DFT results

With HSEsol, we obtain for orthorhombic Cd16Zn16OTe31 in Cmm2 a net moment of 0.00 μB/formula unit.
Calculations on monoclinic niobium molybdenum oxide (Nb2Mo3O14) in P2_1/m with r2SCAN+U yield a total magnetic moment per formula unit of 0.00 μB.